YZr2In (Cmcm) by r²SCAN => reflectivity (450 nm) 48 %, reflectivity (550 nm) 48 %, reflectivity (633 nm) 50 %, reflectivity (650 nm) 53 %
Ta3Cu3N (No. 227) by r²SCAN => reflectivity (450 nm) 45 %, reflectivity (550 nm) 53 %, reflectivity (633 nm) 52 %, reflectivity (650 nm) 53 %
Ba7Ir12B12 (No. 166) by r²SCAN => reflectivity (450 nm) 41 %, reflectivity (550 nm) 41 %, reflectivity (633 nm) 41 %, reflectivity (650 nm) 40 %
SrNi5P2 (No. 71) by r²SCAN => reflectivity (450 nm) 46 %, reflectivity (550 nm) 50 %, reflectivity (633 nm) 54 %, reflectivity (650 nm) 54 %
B2 NiGa (Pm-3m) by r²SCAN => reflectivity (450 nm) 46 %, reflectivity (550 nm) 44 %, reflectivity (633 nm) 38 %, reflectivity (650 nm) 38 %
ScCu2Al2 (No. 139) by r²SCAN => reflectivity (450 nm) 39 %, reflectivity (550 nm) 40 %, reflectivity (633 nm) 51 %, reflectivity (650 nm) 55 %
Sr2Pt2Au (No. 15) by r²SCAN => reflectivity (450 nm) 43 %, reflectivity (550 nm) 46 %, reflectivity (633 nm) 47 %, reflectivity (650 nm) 47 %
Mg6ZnBi (Amm2) by r²SCAN => reflectivity (450 nm) 81 %, reflectivity (550 nm) 81 %, reflectivity (633 nm) 77 %, reflectivity (650 nm) 77 %
SrCuAu4In2 (No. 166) by r²SCAN => reflectivity (450 nm) 61 %, reflectivity (550 nm) 65 %, reflectivity (633 nm) 73 %, reflectivity (650 nm) 73 %
Sc6Pt5Ge (P2/m) by r²SCAN => reflectivity (450 nm) 28 %, reflectivity (550 nm) 42 %, reflectivity (633 nm) 56 %, reflectivity (650 nm) 58 %
Sc2Rh3Si (No. 166) by r²SCAN => reflectivity (450 nm) 57 %, reflectivity (550 nm) 61 %, reflectivity (633 nm) 61 %, reflectivity (650 nm) 61 %
YGa3 (R-3m) by r²SCAN => reflectivity (450 nm) 67 %, reflectivity (550 nm) 68 %, reflectivity (633 nm) 70 %, reflectivity (650 nm) 70 %
MgPtZn11 (No. 12) by r²SCAN => reflectivity (450 nm) 73 %, reflectivity (550 nm) 74 %, reflectivity (633 nm) 75 %, reflectivity (650 nm) 75 %
ErZnSn2 (No. 129) by r²SCAN => reflectivity (450 nm) 60 %, reflectivity (550 nm) 56 %, reflectivity (633 nm) 54 %, reflectivity (650 nm) 54 %
W2Mn3Si (P63/mmc) by r²SCAN => reflectivity (450 nm) 53 %, reflectivity (550 nm) 58 %, reflectivity (633 nm) 58 %, reflectivity (650 nm) 59 %
Zr5Ru6Sn (No. 71) by r²SCAN => reflectivity (450 nm) 51 %, reflectivity (550 nm) 50 %, reflectivity (633 nm) 51 %, reflectivity (650 nm) 50 %